Calculated properties

compound; symmetry; method; formation energy relative to the convex hull [meV/atom]; cohesive energy [eV atom⁻¹]; electronic density of states at the Fermi level N(EF) [per eV per atom]; band-structure Sommerfeld coefficient γ_band [mJ/(mol K²)]; density ρ [g/cm³]; ΔHf (incl. SOC) [eV atom⁻¹]
RhPtBi₂ intermetallic; Pm; DFT-r2SCAN; 97; 4.06; 0.45; 4.28; 14.07; -0.038